DFT results

AgGa7 (Fm-3m) by HSE06 -> cell volume V 580.9 Å³, number of formula units Z 4